First-principles data

CsCo2S2 (I4/mmm) by r²SCAN -> Co 3d contribution to N(EF) in states per eV per Co atom 0.98, S 3p contribution to N(EF) in states per eV per S atom 0.079
CuNi3Se4 (P-4m2) by r²SCAN -> Cu 3d contribution to N(EF) in states per eV per Cu atom 0.32, Ni 3d contribution to N(EF) in states per eV per Ni atom 1.14, Se 4p contribution to N(EF) in states per eV per Se atom 0.62
YMg5Pt2 (Immm) by r²SCAN -> Y 4d contribution to N(EF) in states per eV per Y atom 0.88, Pt 5d contribution to N(EF) in states per eV per Pt atom 0.16
Hf4Ni2Ga5 (P2/m) by r²SCAN -> Hf 5d contribution to N(EF) in states per eV per Hf atom 0.63, Ni 3d contribution to N(EF) in states per eV per Ni atom 0.39, Ga 4s contribution to N(EF) in states per eV per Ga atom 0.027, Ga 4p contribution to N(EF) in states per eV per Ga atom 0.21
Sc5AuSb2 (Pbam) by r²SCAN -> Sc 3d contribution to N(EF) in states per eV per Sc atom 0.96, Au 5d contribution to N(EF) in states per eV per Au atom 0.091, Sb 5s contribution to N(EF) in states per eV per Sb atom 0.005, Sb 5p contribution to N(EF) in states per eV per Sb atom 0.074
ZrCu3 (Pmmn) by r²SCAN -> Zr 4d contribution to N(EF) in states per eV per Zr atom 1.30, Cu 3d contribution to N(EF) in states per eV per Cu atom 0.12
NiRhB (F-43m) by r²SCAN -> Ni 3d contribution to N(EF) in states per eV per Ni atom 0.61, Rh 4d contribution to N(EF) in states per eV per Rh atom 0.88, B 2p contribution to N(EF) in states per eV per B atom 0.14
Ta4FeCu (P4/mcc) by r²SCAN -> Ta 5d contribution to N(EF) in states per eV per Ta atom 0.79, Fe 3d contribution to N(EF) in states per eV per Fe atom 0.53, Cu 3d contribution to N(EF) in states per eV per Cu atom 0.16
Sc3CoGe3 (C2/m) by r²SCAN -> Sc 3d contribution to N(EF) in states per eV per Sc atom 0.56, Co 3d contribution to N(EF) in states per eV per Co atom 0.65, Ge 4s contribution to N(EF) in states per eV per Ge atom 0.010, Ge 4p contribution to N(EF) in states per eV per Ge atom 0.18
BaY4Al5 (P4/mmm) by r²SCAN -> Ba 5d contribution to N(EF) in states per eV per Ba atom 0.62, Y 4d contribution to N(EF) in states per eV per Y atom 0.49, Al 3p contribution to N(EF) in states per eV per Al atom 0.26
Y6Rh5Ga (Immm) by r²SCAN -> Y 4d contribution to N(EF) in states per eV per Y atom 0.36, Rh 4d contribution to N(EF) in states per eV per Rh atom 0.40, Ga 4s contribution to N(EF) in states per eV per Ga atom 0.052, Ga 4p contribution to N(EF) in states per eV per Ga atom 0.52
CeRu4Sb12 (Im-3) by r²SCAN -> Ce 5d contribution to N(EF) in states per eV per Ce atom 0.095, Ce 4f contribution to N(EF) in states per eV per Ce atom 0.80, Ru 4d contribution to N(EF) in states per eV per Ru atom 0.29, Sb 5s contribution to N(EF) in states per eV per Sb atom 0.007, Sb 5p contribution to N(EF) in states per eV per Sb atom 0.24
CoAuSnSe3 (Cmcm) by r²SCAN -> Co 3d contribution to N(EF) in states per eV per Co atom 0.48, Au 5d contribution to N(EF) in states per eV per Au atom 0.16, Sn 5s contribution to N(EF) in states per eV per Sn atom 0.13, Sn 5p contribution to N(EF) in states per eV per Sn atom 0.10, Se 4p contribution to N(EF) in states per eV per Se atom 0.24
Ba3Mg4Ag2 (C2/m) by r²SCAN -> Ba 5d contribution to N(EF) in states per eV per Ba atom 1.56, Ag 4d contribution to N(EF) in states per eV per Ag atom 0.031
Sc3Ag4Ga2 (C2/m) by r²SCAN -> Sc 3d contribution to N(EF) in states per eV per Sc atom 1.04, Ag 4d contribution to N(EF) in states per eV per Ag atom 0.077, Ga 4s contribution to N(EF) in states per eV per Ga atom 0.024, Ga 4p contribution to N(EF) in states per eV per Ga atom 0.50
ScPd2Al (P63/mmc) by r²SCAN -> Sc 3d contribution to N(EF) in states per eV per Sc atom 0.96, Pd 4d contribution to N(EF) in states per eV per Pd atom 0.16, Al 3p contribution to N(EF) in states per eV per Al atom 0.93
GdPtP (P-6m2) by r²SCAN -> Gd 5d contribution to N(EF) in states per eV per Gd atom 0.40, Gd 4f contribution to N(EF) in states per eV per Gd atom 0.024, Pt 5d contribution to N(EF) in states per eV per Pt atom 0.14, P 3p contribution to N(EF) in states per eV per P atom 0.16
ScZrMo4 (F-43m) by r²SCAN -> Sc 3d contribution to N(EF) in states per eV per Sc atom 0.59, Zr 4d contribution to N(EF) in states per eV per Zr atom 0.88, Mo 4d contribution to N(EF) in states per eV per Mo atom 0.57
Pd3CuSb (P21/m) by r²SCAN -> Pd 4d contribution to N(EF) in states per eV per Pd atom 0.21, Cu 3d contribution to N(EF) in states per eV per Cu atom 0.11, Sb 5s contribution to N(EF) in states per eV per Sb atom 0.071, Sb 5p contribution to N(EF) in states per eV per Sb atom 0.36
La6InAl (P4/mmm) by r²SCAN -> La 5d contribution to N(EF) in states per eV per La atom 1.30, La 4f contribution to N(EF) in states per eV per La atom 0.14, In 5s contribution to N(EF) in states per eV per In atom 0.010, In 5p contribution to N(EF) in states per eV per In atom 0.70, Al 3p contribution to N(EF) in states per eV per Al atom 0.72
Zr4Ge3Si (Pm) by r²SCAN -> Zr 4d contribution to N(EF) in states per eV per Zr atom 0.29, Ge 4s contribution to N(EF) in states per eV per Ge atom 0.005, Ge 4p contribution to N(EF) in states per eV per Ge atom 0.050, Si 3p contribution to N(EF) in states per eV per Si atom 0.053
Mg2NiZn2 (Ibam) by r²SCAN -> Ni 3d contribution to N(EF) in states per eV per Ni atom 0.35, Zn 3d contribution to N(EF) in states per eV per Zn atom 0.006
KPdPu2Se4 (Cmcm) by r²SCAN+rVV10 -> Pd 4d contribution to N(EF) in states per eV per Pd atom 0.66, Pu 6d contribution to N(EF) in states per eV per Pu atom 0.10, Pu 5f contribution to N(EF) in states per eV per Pu atom 1.24, Se 4p contribution to N(EF) in states per eV per Se atom 0.19
Ho9CSb5O4 (P4/n) by r²SCAN -> Ho 5d contribution to N(EF) in states per eV per Ho atom 0.061, C 2p contribution to N(EF) in states per eV per C atom 0.31, Sb 5s contribution to N(EF) in states per eV per Sb atom 0.001, Sb 5p contribution to N(EF) in states per eV per Sb atom 0.096, O 2p contribution to N(EF) in states per eV per O atom 0.013